Simulation summary

Crystal	Space group	Case	Theory	Remark	Computed bandgap energy [eV]	expt.
B2Ca2GeO7	P-421m	-	DFT (r2SCAN)	-	5.28	-
GaInSe2	P3m1	at 2 GPa	PBEsol+D3(BJ)	-	0.50	-
tin ditelluride	P-6m2	-	DFT (PBEsol)	-	0.00	-
A15 Nb3Pt	Pm-3n	-2% biaxial strain in the (110) plane	hybrid DFT (HSE06)	-	0.00	unstrained Nb3Pt (A15, Pm-3n): band gap = 0 eV (a metal, no gap)
Sm(HSeO3)(SeO3)·2H2O	P212121	-	hybrid DFT (HSE06)	4f levels left out	6.00	-
CsRbOsO2F4	Cm	+3% biaxial strain in the (001) plane	DFT (r2SCAN)	-	1.68	-
Pd9TeY2	P4/mmm	-	DFT (r2SCAN)	-	0.00	-
Ge2S3Sb	P21/m	-	hybrid DFT (HSE06)	-	0.00	-